r²SCAN run on V5GaB2 (I4/mcm, no. 140) finished: B 2p electron count per atom (filled states) = 2.7, centroid of the occupied B 2p PDOS (EF = 0) = -3.38 eV
r²SCAN run on Nb14ZnSn (P4/mmm, no. 123) finished: Sn 5p electron count per atom (filled states) = 2.8, centroid of the occupied Sn 5p PDOS (EF = 0) = -3.37 eV
r²SCAN run on Ag2SeCl (P2_1/c, no. 14) finished: Ag 4d electron count per atom (filled states) = 9.8, centre of gravity of the occupied Ag 4d states with respect to the top of the valence band = -3.59 eV, Se 4p electron count per atom (filled states) = 4.5, centre of gravity of the occupied Se 4p states with respect to the top of the valence band = -3.46 eV, Cl 3p electron count per atom (filled states) = 5.6, centre of gravity of the occupied Cl 3p states with respect to the top of the valence band = -3.94 eV
r²SCAN run on ordered CaMgGe0.5Si0.5 (P-6m2, no. 187) finished: Ge 4s electron count per atom (filled states) = 1.7, centroid of the occupied Ge 4s PDOS (EF = 0) = -8.58 eV, Ge 4p electron count per atom (filled states) = 4.5, centroid of the occupied Ge 4p PDOS (EF = 0) = -2.20 eV, Si 3p electron count per atom (filled states) = 4.5, centroid of the occupied Si 3p PDOS (EF = 0) = -2.20 eV